crystal  space group  method  result
Ni$_{2}$MnLa  R$\bar{3}$m  r2SCAN  CIELAB lightness L* 80; CIELAB red-green coordinate a* -1; CIELAB yellow-blue coordinate b* 2; chroma in the CIE L*a*b* colour space 2
Ga$_{2}$CuHf  Cmcm  r2SCAN  CIELAB lightness L* 75; CIELAB red-green coordinate a* 4; CIELAB yellow-blue coordinate b* -2; chroma in the CIE L*a*b* colour space 4
AuSr$_{2}$Si$_{2}$  C2/m  r2SCAN  CIELAB lightness L* 70; CIELAB red-green coordinate a* -2; CIELAB yellow-blue coordinate b* 0.00; chroma in the CIE L*a*b* colour space 2
Al$_{2}$ZnPt$_{5}$  Cmmm  r2SCAN  CIELAB lightness L* 80; CIELAB red-green coordinate a* 1; CIELAB yellow-blue coordinate b* -2; chroma in the CIE L*a*b* colour space 2
Ta$_{3}$Si$_{2}$  P4/mbm  r2SCAN  CIELAB lightness L* 79; CIELAB red-green coordinate a* -1; CIELAB yellow-blue coordinate b* 6; chroma in the CIE L*a*b* colour space 6
Ga$_{3}$Rh$_{4}$Ni  Pmmm  r2SCAN  CIELAB lightness L* 79; CIELAB red-green coordinate a* 0.00; CIELAB yellow-blue coordinate b* 4; chroma in the CIE L*a*b* colour space 4
AuSr$_{2}$Sb$_{2}$  C2/m  r2SCAN+rVV10  CIELAB lightness L* 72; CIELAB red-green coordinate a* -3; CIELAB yellow-blue coordinate b* 2; chroma in the CIE L*a*b* colour space 4
TiHf$_{2}$N  Immm  r2SCAN  CIELAB lightness L* 78; CIELAB red-green coordinate a* -1; CIELAB yellow-blue coordinate b* 7; chroma in the CIE L*a*b* colour space 8
Y$_{2}$Ge  Cmcm  r2SCAN  CIELAB lightness L* 77; CIELAB red-green coordinate a* -7; CIELAB yellow-blue coordinate b* 3; chroma in the CIE L*a*b* colour space 7
Hf$_{3}$GeC$_{2}$  P6$_{3}$/mmc  r2SCAN  CIELAB lightness L* 78; CIELAB red-green coordinate a* -1; CIELAB yellow-blue coordinate b* 5; chroma in the CIE L*a*b* colour space 5
Au$_{10}$Pt$_{2}$Sr  Fmmm  r2SCAN  CIELAB lightness L* 79; CIELAB red-green coordinate a* 0.00; CIELAB yellow-blue coordinate b* 5; chroma in the CIE L*a*b* colour space 5
Zn$_{6}$Y$_{2}$Ge$_{3}$  P$\bar{6}$2m  r2SCAN  CIELAB lightness L* 82; CIELAB red-green coordinate a* -1; CIELAB yellow-blue coordinate b* -2; chroma in the CIE L*a*b* colour space 2
Y2ScZn3  P4/mmm  r2SCAN  CIELAB lightness L* 76; CIELAB red-green coordinate a* -1; CIELAB yellow-blue coordinate b* 2; chroma in the CIE L*a*b* colour space 2
ThCu4Si3  P4/mmm  r2SCAN  CIELAB lightness L* 76; CIELAB red-green coordinate a* 0.00; CIELAB yellow-blue coordinate b* -4; chroma in the CIE L*a*b* colour space 5
ZnPd$_{2}$La  Pnma  r2SCAN  CIELAB lightness L* 76; CIELAB red-green coordinate a* 2; CIELAB yellow-blue coordinate b* 1; chroma in the CIE L*a*b* colour space 3
Sr$_{3}$Si$_{4}$  Immm  r2SCAN  CIELAB lightness L* 59; CIELAB red-green coordinate a* 4; CIELAB yellow-blue coordinate b* -14; chroma in the CIE L*a*b* colour space 15
Zn$_{2}$Pd$_{5}$  C2/c  r2SCAN  CIELAB lightness L* 82; CIELAB red-green coordinate a* 0.00; CIELAB yellow-blue coordinate b* 4; chroma in the CIE L*a*b* colour space 4
ZnRh$_{5}$Ca$_{2}$B$_{2}$  P4/mbm  r2SCAN  CIELAB lightness L* 75; CIELAB red-green coordinate a* 1; CIELAB yellow-blue coordinate b* 6; chroma in the CIE L*a*b* colour space 6
Sr2Pd3AuSb4  P-4m2  r2SCAN  CIELAB lightness L* 70; CIELAB red-green coordinate a* 10; CIELAB yellow-blue coordinate b* 7; chroma in the CIE L*a*b* colour space 12
CsGa2Bi2  I4/mmm  r2SCAN+rVV10  CIELAB lightness L* 71; CIELAB red-green coordinate a* 2; CIELAB yellow-blue coordinate b* 2; chroma in the CIE L*a*b* colour space 2
AgInSe$_{2}$ (silver indium diselenide)  P3m1  r2SCAN+rVV10  CIELAB lightness L* 57; CIELAB red-green coordinate a* 0.00; CIELAB yellow-blue coordinate b* -7; chroma in the CIE L*a*b* colour space 7
YSbOSe2  P4/nmm  r2SCAN+rVV10  CIELAB lightness L* 73; CIELAB red-green coordinate a* 8; CIELAB yellow-blue coordinate b* 6; chroma in the CIE L*a*b* colour space 10
AlNi$_{9}$Ge$_{2}$  P4/mmm  r2SCAN  CIELAB lightness L* 86; CIELAB red-green coordinate a* -2; CIELAB yellow-blue coordinate b* 6; chroma in the CIE L*a*b* colour space 6
Nb6PdAu  Pm-3  r2SCAN  CIELAB lightness L* 85; CIELAB red-green coordinate a* -1; chroma in the CIE L*a*b* colour space 1